Computed values

formula; symmetry; system; method; remark; result; observed
AlInSb2; I-42d; Sb vacancy (V_Sb); hybrid DFT (HSE06); -; "transition level (1+/3+) above E_v 0.04 eV; transition level (1+/3+) below E_c 1.29 eV; transition level (1-/1+) above E_v 0.75 eV; transition level (1-/1+) below E_c 0.58 eV; transition level (3-/1-) above E_v 1.19 eV; transition level (3-/1-) below E_c 0.14 eV"; -
MgAg2SiSe3S; Cm; S vacancy (V_S); r²SCAN with HSE06 band edges; -; "transition level (0/2+) above E_v 0.40 eV; transition level (0/2+) below E_c 1.50 eV; acceptor level (1-/0) above E_v 1.59 eV; acceptor level (1-/0) below E_c 0.31 eV"; -
8H-ZnS; P63mc; Al on Zn's site, site 2b at 1/3 2/3 0.38; r²SCAN with HSE06 band edges; -; "donor level (0/1+) above E_v 3.35 eV; donor level (0/1+) below E_c 0.04 eV"; ZnS (phase not stated): defect level below the conduction band 180 meV (for Al, donor), defect level below the conduction band 0.1 eV (for Al, donor, approximate)
amorphous Ta2O5; -; Re on Ta's site, mean over sites; DFT (r2SCAN); "the same calculation in HSE06 failed its lab check; a learned potential made the glass"; "double donor level (1+/2+) above E_v 1.85 eV; donor level (0/1+) above E_v 2.29 eV; acceptor level (1-/0) above E_v 2.95 eV; double acceptor level (2-/1-) above E_v 3.54 eV; transition level (0/2+) above E_v 2.07 eV"; -
monoclinic HfO2; P21/c; F–H defect pair (F_i–H_i); DFT (r2SCAN); F_i–H_i can rearrange into a lower defect; "donor level (0/1+) above E_v 0.32 eV; transition level (2-/0) above E_v 3.63 eV"; -
Zn4Te3Se; P-43m; antisite Se on the Zn sublattice (Se_Zn); hybrid DFT (HSE06); -; "donor level (0/1+) above E_v 0.22 eV; transition level (2-/0) above E_v 1.55 eV; transition level (2-/0) below E_c 0.53 eV"; -
Ca2Sb2S5; P21/c; Ca-site Li (Li_Ca), atomic position 4e: 0.11, 0.22, 0.31; hybrid DFT (HSE06); further charges may be stable; "transition level (1-/1+) above E_v 0.11 eV; transition level (1-/1+) below E_c 2.03 eV"; -
CuAu-ordered AlCuS2; -; S-site N (N_S); hybrid DFT (HSE06); further charges may be stable; "acceptor level (1-/0) above E_v 0.69 eV; acceptor level (1-/0) below E_c 2.07 eV"; -
B6P; R-3m; H in an interstitial position (H_i); r²SCAN with HSE06 band edges; -; "transition level (1-/1+) above E_v 2.36 eV; transition level (1-/1+) below E_c 0.86 eV"; -
amorphous Al–Si–O (25 at.% Al, 12.5 at.% Si and 62.5 at.% O); -; F in an interstitial position (F_i), arithmetic mean over sites; hybrid DFT (HSE06); "this method failed its lab check; a learned potential made the glass; HSE06 spreads holes too much in silica; the carrier often lies away from the defect"; "acceptor level (1-/0) above E_v 1.15 eV; acceptor level (1-/0) below E_c 4.59 eV"; -
ZnAgPO4; P21; H in an interstitial position (H_i); hybrid DFT (HSE06); -; "transition level (1-/1+) above E_v 3.12 eV; transition level (1-/1+) below E_c 0.77 eV"; -
baddeleyite-type NbON; P21/c; Nb-site W (W_Nb); hybrid DFT (HSE06); further charges may be stable; "donor level (0/1+) above E_v 2.34 eV; donor level (0/1+) below E_c 0.43 eV"; -
Mo2O4(P2O7); Pnma; W on Mo's site, site 4c at -0.0 0.25 0.22; hybrid DFT (HSE06); -; "transition level (0/2+) above E_v 0.75 eV; transition level (0/2+) below E_c 3.47 eV"; -
monoclinic Cu2GeS3; -; antisite Ge on the Cu sublattice (Ge_Cu), Wyckoff position 4a (0.0, 0.25, 0.5); hybrid DFT (HSE06); further charges may be stable; "donor level (0/1+) above E_v 1.18 eV; donor level (0/1+) below E_c 0.02 eV"; -
PbAs2O6; P-31m; As vacancy; r²SCAN with HSE06 band edges; -; "donor level (0/1+) above E_v 0.18 eV; donor level (0/1+) below E_c 3.67 eV; acceptor level (1-/0) above E_v 0.86 eV; acceptor level (1-/0) below E_c 3.00 eV; double acceptor level (2-/1-) above E_v 1.41 eV; double acceptor level (2-/1-) below E_c 2.45 eV"; -
GaSr2SbO6; I4/m; O vacancy (V_O), atomic position 4e: 0, 0, 0.25; DD-RSH-CAM; further charges may be stable; "transition level (0/2+) above E_v 3.42 eV; transition level (0/2+) below E_c 1.20 eV"; -
CdMgSi2As4; I-4; antisite Si on the Mg sublattice (Si_Mg); r²SCAN with HSE06 band edges; -; "double donor level (1+/2+) above E_v 0.93 eV; double donor level (1+/2+) below E_c 0.96 eV; donor level (0/1+) above E_v 1.20 eV; donor level (0/1+) below E_c 0.69 eV"; -
NaErO2; C2/c; Cr on Er's site, site 4e at 0 0.31 0.25; hybrid DFT (HSE06); 4f levels left out; "double donor level (1+/2+) above E_v 0.64 eV; double donor level (1+/2+) below E_c 5.24 eV; donor level (0/1+) above E_v 1.46 eV; donor level (0/1+) below E_c 4.42 eV; acceptor level (1-/0) above E_v 4.22 eV; acceptor level (1-/0) below E_c 1.65 eV"; -
TiO2-II; Pbcn; Ti-site Al (Al_Ti); r²SCAN with HSE06 band edges; -; "acceptor level (1-/0) above E_v 0.69 eV; acceptor level (1-/0) below E_c 3.50 eV"; -
TlCd(NO2)3; R3; Cl on O's site, site 9b at 0.0 0.77 0.29; hybrid DFT (HSE06); -; "donor level (0/1+) above E_v 0.94 eV; donor level (0/1+) below E_c 2.92 eV; acceptor level (1-/0) above E_v 2.19 eV; acceptor level (1-/0) below E_c 1.67 eV"; -
Bi2WO4(TeO3)2; C2/c; interstitial H; hybrid DFT (HSE06); further charges may be stable; "transition level (1-/1+) above E_v 3.22 eV; transition level (1-/1+) below E_c 0.68 eV"; -
PrInO3; Pnma; interstitial In; r²SCAN with HSE06 band edges; "further charges may be stable; 4f levels left out"; "transition level (1+/3+) above E_v 2.98 eV; transition level (1+/3+) below E_c 1.23 eV"; -
tellurantimony (Sb2Te3); -; Te-site F (F_Te), Wyckoff position 3a (0, 0, 0); hybrid DFT (HSE06); -; "transition level (1-/1+) above E_v 0.27 eV; transition level (1-/1+) below E_c 0.17 eV"; -
amorphous Al–O (40 at.% Al and 60 at.% O); -; Al-site Pb (Pb_Al), arithmetic mean over sites; hybrid DFT (HSE06); "this method failed its lab check; a learned potential made the glass"; "donor level (0/1+) above E_v 2.24 eV; donor level (0/1+) below E_c 3.22 eV; acceptor level (1-/0) above E_v 1.91 eV; acceptor level (1-/0) below E_c 3.55 eV; transition level (1-/1+) above E_v 2.08 eV; transition level (1-/1+) below E_c 3.39 eV"; -
β-TaLi3O4; C2/c; O vacancy (V_O), 8f site at (0.2, 0.12, 0.37); hybrid DFT (HSE06); further charges may be stable; "double donor level (1+/2+) above E_v 3.92 eV; double donor level (1+/2+) below E_c 2.29 eV; donor level (0/1+) above E_v 4.64 eV; donor level (0/1+) below E_c 1.57 eV; acceptor level (1-/0) above E_v 5.35 eV; acceptor level (1-/0) below E_c 0.86 eV"; -
β-Si3N4; P63/m; O–O defect pair (O_N–O_N); hybrid DFT (HSE06); -; "transition level (0/2+) above E_v 3.06 eV; transition level (0/2+) below E_c 2.72 eV"; -
chalcopyrite AlGaAs2; -; H in an interstitial position (H_i); hybrid DFT (HSE06); -; "transition level (1-/1+) above E_v 0.90 eV; transition level (1-/1+) below E_c 1.18 eV"; -
ScAgCaS3; P21/m; Sc-site Fe (Fe_Sc); hybrid DFT (HSE06); -; "acceptor level (1-/0) above E_v 0.19 eV; acceptor level (1-/0) below E_c 1.37 eV"; -
HfSnS3; Pnma; Sn on S's site, site 4c at 0.17 0.25 0.49; hybrid DFT (HSE06); further charges may be stable; "transition level (3+/4+) above E_v 0.63 eV; transition level (3+/4+) below E_c 1.04 eV; triple donor level (2+/3+) above E_v 0.67 eV; triple donor level (2+/3+) below E_c 1.00 eV; double donor level (1+/2+) above E_v 0.94 eV; double donor level (1+/2+) below E_c 0.73 eV"; -
monoclinic ZrO2; P21/c; Hf–vacancy defect pair (Hf_Zr–V_O); hybrid DFT (HSE06); at or just beyond a band edge in HSE06; "double acceptor level (2-/1-) above E_v 5.28 eV; double acceptor level (2-/1-) below E_c -0.07 eV"; -
SrLa2O4; Fd-3m; Cr on La's site; r²SCAN with HSE06 band edges; -; "triple donor level (2+/3+) above E_v 0.89 eV; triple donor level (2+/3+) below E_c 4.26 eV; double donor level (1+/2+) above E_v 1.81 eV; double donor level (1+/2+) below E_c 3.33 eV; donor level (0/1+) above E_v 2.22 eV; donor level (0/1+) below E_c 2.92 eV"; -
Y2S3; Pnma; S vacancy (V_S), 4c lattice site at (0.27, 0.25, 0.19) in reduced coordinates; hybrid DFT (HSE06); further charges may be stable; "double donor level (1+/2+) above E_v 1.37 eV; double donor level (1+/2+) below E_c 0.09 eV; donor level (0/1+) above E_v 1.43 eV; donor level (0/1+) below E_c 0.02 eV"; -